Calculations on Mo4RuAlN2 (molybdenum ruthenium aluminum nitride) (P-6m2, hexagonal) with HISS yield an average DOS within approximately ±0.2 eV of the Fermi level of 0.489 states/eV per atom.
With r2SCAN, we obtain for Sr3Cu4Ga2 intermetallic (C2/m, monoclinic) a n(Cu 3d) per atom summed over filled states of 9.8, a copper 3d band centre (filled states only, Fermi level at zero) of -3.08 eV, a n(Ga 4s) per atom summed over filled states of 1.5, a gallium 4s band centre (filled states only, Fermi level at zero) of -6.33 eV, a n(Ga 4p) per atom summed over filled states of 3.3 and a gallium 4p band centre (filled states only, Fermi level at zero) of -2.14 eV.